BaGa(BO₃)F₂ in P6₃/m | r2SCAN shifted to the HSE06 gap | no(589 nm): 1.68 | refractive index n in the crystallographic c direction at λ = 589 nm: 1.64
Tl₆Se₂S in C2/m | r2SCAN+rVV10 | volume: 30.2 Å³/atom